{"formula": "La7SiBi2N2", "sg": "I4/mmm", "xc": "r2SCAN+rVV10", "density of states at the Fermi energy including spin-orbit interaction [per eV per atom]": 0.75}
{"formula": "Ta3W2Mo", "sg": "Cmmm", "xc": "EAM (force field)", "Voigt–Reuss–Hill shear modulus [GPa]": 99.04, "Hill Young's modulus EH [GPa]": 260.0, "max. Γ phonon freq. (computed cell) [cm⁻¹]": 222.2, "energy of mixing ΔE_mix (reference states: W5Mo and Ta5Mo, both in space group Cmmm) [meV per atom]": -10.43, "Poisson's ratio (Voigt–Reuss–Hill average)": 0.313, "longitudinal wave velocity of the polycrystalline aggregate [km s⁻¹]": 4.681}